DFT results

| compound | space group | theory | total spin moment [μB per formula unit] |
|---|---|---|---|
| Ru5Sc6 | Immm | DFT-r2SCAN | 0.00 |
| MnRu2Zn | P4/mmm | DFT-r2SCAN | 0.00 |